First-principles data

WC predicts that Al₄GdY [F4̄3m, no. 216] has a magnetic moment of 1.25 μB per atom.

r2SCAN+rVV10 gives Ca₃ScSe₈Y₃ [R3̄m, no. 166] an absorption of a small sphere in water (400 to 700 nm) of 2.3 μm²/μm³ and an absorption of a small sphere in water (700 to 1350 nm) of 20 μm²/μm³.

r²SCAN gives CoLaP [P6₃/mmc, no. 194] a unscreened plasma energy of free electrons of 2.98 eV, a least unscreened plasma energy over polarisations of 1.43 eV, a lowest plasmon of 14.85 eV, a plasmonic quality −ε1/ε2 at 633 nm of 0.17, a sunlight absorbed by an opaque piece of 48 % and a daylight through a 10 nm film of 41 %.

r²SCAN gives Y3Rh5Si2 [P4/mbm] a permittivity at 633 nm (ε1) of -1.3 and a permittivity at 633 nm (ε2) of 13.

r2SCAN+rVV10 predicts that amorphous Te-Ge-Se (35 at.% Ge and 21 at.% Se, balance Te) (remark: a learned potential made the glass; this method failed its lab check; its conductivities tend to be low) has a Allen-Feldman thermal conductivity (100 K) of 0.130 W/(m K), a Allen-Feldman thermal conductivity (150 K) of 0.135 W/(m K), a Allen-Feldman thermal conductivity (200 K) of 0.137 W/(m K), a Allen-Feldman thermal conductivity (250 K) of 0.138 W/(m K), a Allen-Feldman thermal conductivity (400 K) of 0.140 W/(m K) and a Allen-Feldman thermal conductivity (500 K) of 0.140 W/(m K).

a learned potential, Reuss's bound at 300 K, on a structure that the potential relaxed and DFT didn't predicts that HfS₄Sr₂ [Pbam, no. 55] has a Reuss bulk modulus at 300 K by a learned potential of 58.4 GPa.

PET-OMat-S (machine-learned potential) predicts that MgAg2SnSe3Te [Cm] has a lowest optical phonon at the zone centre (negative if imaginary) of 28.19 cm⁻¹.

r2SCAN+U predicts that NiV9O15 [P-1] has a site moments (Ni) of -1.63 μB.